When Pd₄MgSr₂P₃ [P4̄m2, no. 115] is calculated with DFT-r2SCAN, the energy above hull is 109 meV/atom, the cohesive energy is 4.04 eV/atom, the states at Fermi level is 0.48 per eV per atom, the unenhanced Sommerfeld coefficient is 11.2 mJ/(mol K²) and the density is 6.43 g/cm³.